Calculations on orthorhombic F4InLi (space group #65) with PET-MAD-S 1.6 (machine-learned potential) yield a lowest optical phonon frequency at Γ (imaginary shown as negative) of 79.99 cm-1.